First-principles data

Task: estimate the DFT-r2SCAN result for MgRhZn<sub>4</sub> [Pmma].
Answer: mean Bader charge (Mg) 1.56 e, mean Bader charge (Rh) -0.92 e and mean Bader charge (Zn) -0.16 e

Q: What does DFT-r2SCAN give for LaMg3Al8 [P3m1]?
A: The field gradient Vzz (La) is -0.15 ×10²¹ V/m², the field gradient's asymmetry (La) is 0.00, the quadrupole coupling size (La) is 0.765 MHz and the highest NQR line (La) is 0.164 MHz.

Task: estimate the DFT-PBEsol result for BaLaZn2Sn2 [P-3m1].
Answer: bulk modulus 51 GPa

Task: estimate the DFT-r2SCAN result for Ba<sub>3</sub>Hf<sub>2</sub>O<sub>7</sub> [I4/mmm] (at 600 K).
Answer: cubic forces at classical thermal displacements percent of harmonic 20, four phonon percent of heat carrying phonons scattering 23 and tunnelling percent of conductivity 23

Q: What does r²SCAN+rVV10 give for Y<sub>2</sub>TeS<sub>2</sub> [P-3m1]?
A: The energy of formation is -2.16 eV per atom.

Q: What does DFT-PBEsol give for Hf<sub>2</sub>MoN<sub>3</sub> [Immm]?
A: The lowest optical phonon at the zone centre (negative if imaginary) is -64.31 cm⁻¹.

Task: estimate the DFT-r2SCAN result for CaPdSi2 [Cmcm].
Answer: elastic constant (C11) 131 GPa, elastic constant (C12) 69.0 GPa, elastic constant (C13) 48.1 GPa, elastic constant (C22) 166 GPa, elastic constant (C23) 93.1 GPa and elastic constant (C33) 163 GPa

Q: What does DFT-r2SCAN give for Sr2PdAuGa4 [Amm2]?
A: The wavelength (dip in reflectance) is 530 nm and the reflectance (dip in reflectance) is 44 %.

Q: What does DFT-r2SCAN give for ZnBe2Te3 [Cc]?
A: The bulk over shear modulus is 1.57, the longitudinal sound speed is 4.42 km/s, the transverse sound speed is 2.60 km/s, the mean sound speed is 2.88 km/s, the Debye temperature is 295 K and the minimum lattice thermal conductivity is 0.63 W/(m K).

Q: What does DFT-r2SCAN give for a (001)-oriented surface of Ca<sub>5</sub>Au<sub>3</sub> [I4/mcm] (Au-terminated, with 2 Ca beneath)?
A: The work function is 3.29 eV.

Task: estimate the r²SCAN+U result for CsMn2V2O7Cl [Pma2].
Answer: mean electron mass 25.00 electron masses

Q: What does DFT-r2SCAN give for Y3Rh2AgIn3 [P-62m] (remark: metallic, and in good metals electrons carry most of the heat)?
A: The electronic thermal conductivity by Wiedemann Franz at 300 K is 22 W/(m K), the bulk over shear modulus is 2.94, the longitudinal sound speed is 4.19 km/s, the transverse sound speed is 2.03 km/s, the mean sound speed is 2.28 km/s, the Debye temperature is 243 K and the minimum lattice thermal conductivity is 0.59 W/(m K).

Task: estimate the r²SCAN+rVV10 result for Rb<sub>2</sub>CuHgCl<sub>5</sub> [Cmc2<sub>1</sub>].
Answer: energy above hull 33 meV/atom, cohesive energy 2.90 eV/atom, density 4.15 g/cm³ and formation energy with spin-orbit coupling -1.444 eV/atom

Task: estimate the a learned potential result for Al<sub>2</sub>BiAs [I-42d] (pair: As Bi).
Answer: cost of the cheapest exchange of two atoms by a learned potential, in cells that it relaxed and DFT didn't 0.20 eV and height of the lowest other order in the smallest cells, or in any if it lies clearly below the crystal, by a learned potential, in cells that it relaxed and DFT didn't 9 meV per atom

Task: estimate the DFT-r2SCAN result for La<sub>3</sub>Ir<sub>2</sub>PtZn<sub>3</sub> [P-62m] (remark: metallic, and in good metals electrons carry most of the heat).
Answer: bulk over shear modulus 3.25, longitudinal sound speed 3.59 km/s, transverse sound speed 1.68 km/s, mean sound speed 1.89 km/s, Debye temperature 204 K and minimum lattice thermal conductivity 0.51 W/(m K)

Q: What does DFT (LDA) give for a neutral selenium vacancy in SnSSe [P6<sub>3</sub>mc] (24-atom cell, from the pure elements)?
A: The defect formation energy is 1.35 eV.